## ordered W0.25Mo0.75Te1.5Se0.5 in P-6m2, hexagonal, electrons as charge carriers
r²SCAN + SOC results
remark: The undoped crystal's own electrons and holes change the coefficient by 10 μV/K or more up to 10¹⁸ per cm³ at 600 K and up to 10¹⁹ at 900 K, and the second set's often at heavier doping and lower temperature too. Those values hang on the gap, and on giving electrons and holes the same relaxation time. r2SCAN usually makes a gap too narrow
Seebeck coefficient S at T = 900 K and doping concentration 1e+18 cm⁻³: -151 uV/K
Seebeck coefficient S at T = 900 K and doping concentration 1e+19 cm⁻³: -209 uV/K
Seebeck coefficient S at T = 900 K and doping concentration 1e+20 cm⁻³: -153 uV/K

## CaRhPdAs2 in I-4m2, tetragonal
r2SCAN meta-GGA results
plasma frequency ωp: 3.91 eV
rms electron group velocity at EF: 3.68 ×10⁵ m/s
ρ0 × λ: 13.3 ×10⁻¹⁶ Ω m²
lowest Drude plasma frequency: 3.47 eV
maximum plasma frequency: 4.67 eV
figure of merit ρλ along the optimal transport axis: 10.6 ×10⁻¹⁶ Ω m²

## ordered LiSr0.5Ca0.5GaN2 in P-1, triclinic
PBE0 results
calculated minimum direct energy gap: 3.95 eV
calculated band gap with SOC: 3.94 eV
crystallographic density Dx: 4.53 g cm⁻³
E_hull (compound itself excluded from the hull): 15 meV atom⁻¹

## PtS2/MoTeSe vdW heterojunction
r²SCAN+rVV10 with HSE06 band edges results
remark: this method failed a lab check: barrier for holes
barrier height for holes going from MoTeSe to PtS2: 1.108 eV

## RhPS in Pca2_1, orthorhombic
r2SCAN meta-GGA results
hole effective mass along the a axis: 0.60 m₀
hole effective mass along c: 0.68 m₀
hole effective mass along the b axis: 0.73 m₀

## Na4SrHg3F12 in Im-3, cubic
r²SCAN shifted to the HSE06 gap results
energy at which direct absorption first reaches 10 per micrometre: 5.67 eV
direct-transition absorption coefficient α(589 nm): 0.00 per μm
ideal solar cell efficiency η (thickness L = 0.5 μm, direct absorption): 0.0 %

## CoNi in P-3m1, trigonal, double counting: fixed, bands: r2scan, kelvin: 600
r²SCAN+DMFT at 600 K with a fixed double counting results
minimum of the magnetic-ion character at the VBM and at the CBM (DMFT, 0 if gapless or if the gap is set by a wide band): 0.00 %

## Sc2HfIr3 in Cmmm, orthorhombic
r2SCAN meta-GGA results
wavelength of the dip in reflectivity: 490 nm
dip reflectivity R_dip: 39 %

## Sr7H12Br2 in P-6
r2SCAN meta-GGA results
average on-site force constant of Sr: 91 N/m
average on-site force constant of H: 40 N/m
average on-site force constant of Br: 56 N/m

## Tl4As3Bi in P-43m, cubic
DFT (PBEsol) results
minimum optical phonon frequency ω_min at the Γ point (imaginary modes negative): 16.64 cm-1

## TlCoCl4 in P-1, triclinic
r²SCAN+U+rVV10 results
effective mass of electrons: 13.00 m₀

## Pb2VO2(SeO3)2Cl in P2_1, monoclinic
HSE06 hybrid DFT results
calculated band-gap energy: 2.49 eV
experiment: Pb2VO2(SeO3)2Cl (monoclinic): band gap 2.41 eV

## amorphous Si50Al32Hf18 oxynitride with 50% N
r²SCAN+rVV10 results
remark: a learned potential made the glass
electronic dielectric constant εel: 3.72
εs: 9.69

## RbTlAu2I4 in I222, orthorhombic
r²SCAN+rVV10 shifted to the HSE06 gap results
long-wavelength refractive index: 2.27
electronic part of the relative permittivity (εel): 5.13
optical constant n at 589 nm: 2.41
long-wavelength Δn: 0.228
refractive-index anisotropy at 589 nm: 0.263
Abbe no.: 11

## zircon-type lanthanum vanadate, silicon incorporated on the vanadium sublattice (Si_V)
HSE06 hybrid DFT results
remark: further charges may be stable
charge-state transition level (0/−1) referenced to the VBM: 1.05 eV
charge-state transition level (0/−1) under the CBM: 3.54 eV

## LiRuAlSi in F-43m, cubic, (110) slab
the study of a molecule's splitting in DFT (r²SCAN, on a path from the gas that only a learned potential relaxed) results
remark: on (110)
kinetic barrier to dissociative adsorption of H2 gas with the r2SCAN meta-GGA: 0 eV